[GGA-PBE] SmTmO3 (Pnma, #62): unit cell volume (20 atoms) = 286.6 Å³
[GFN1-xTB (tight binding)] InGa2BP4 (Amm2): unit cell volume (Z = 2) = 330.2 Å³